First-principles data

With r2SCAN+U, we obtain for K2FeF6 (C2/m, #12) a Curie–Weiss temperature of 8.1 K.

With r²SCAN, we obtain for NbCoNi2 (Amm2) (remark: The state that began with all its spins parallel has lost its moments, and lies 14 meV per spin above this order in r2SCAN, which is far less than parallel spins do in the model. So its spins don't follow the model, and none of these values can be relied on) a Curie–Weiss temperature of -219 K.

Calculations on BaFe2P2 (I4/mmm, #139) with r²SCAN yield a Curie–Weiss temperature of -1460 K.

With r2SCAN+U, we obtain for HfVO4 (C2/m, #12) a Curie–Weiss temperature of 14 K.

With r2SCAN+U, we obtain for Hg2Mn2SF6 (Fd-3m, #227) a Curie–Weiss temperature of -56 K.

With r²SCAN, we obtain for Cu2O3 (Cmmm) a Curie–Weiss temperature of 296 K.

With r2SCAN+U, we obtain for Mn3Fe2Ge3O12 (Ia-3d, #230) a Curie–Weiss temperature of -80 K.

With r2SCAN+U+rVV10, we obtain for KNa2MnCl6 (P1) a Curie–Weiss temperature of 2.9 K.

With r²SCAN, we obtain for TiCoCuGa (F-43m, #216) a Curie–Weiss temperature of -258 K and a bandwidth of the spin-wave dispersion of 141 meV.

With r2SCAN+U, we obtain for Cs2Mn(SO4)2·6H2O (P21/c, #14) a Curie–Weiss temperature of 0.15 K.

With r2SCAN+U+rVV10, we obtain for KMoH2Cl8 (P-1, #2) a Curie–Weiss temperature of 0.72 K.

With r²SCAN, we obtain for Y8RuPd2 (C2/m, #12) a Curie–Weiss temperature of 29 K.

Calculations on Cr2RhIr (Cmmm, #65) with r²SCAN yield a Curie–Weiss temperature of -943 K.

Calculations on La2MgMnO6 (R-3, #148) with r2SCAN+U yield a Curie–Weiss temperature of -21 K.

Calculations on V6PdGa (Pm-3, #200) with r²SCAN (remark: With all its spins parallel, the crystal lies 14 meV per spin above this order in r2SCAN, which is far less than in the model. So its spins don't follow the model, and none of these values can be relied on) yield a Curie–Weiss temperature of 11 K.

With r²SCAN, we obtain for NbFeGa (P-62m, #189) a Curie–Weiss temperature of -1090 K.

With r2SCAN+U, we obtain for Y2CoPdO6 (P21/c, #14) a Curie–Weiss temperature of -1.9 K.

With r²SCAN, we obtain for Rb2Co3S4 (Ibam, #72) a Curie–Weiss temperature of -670 K.

Calculations on Sr6YMn(BO3)6 (P-1, #2) with r2SCAN+U yield a Curie–Weiss temperature of -0.70 K.

Calculations on NbCo3Ga2 (P4/mmm, #123) with r²SCAN yield a Curie–Weiss temperature of -344 K.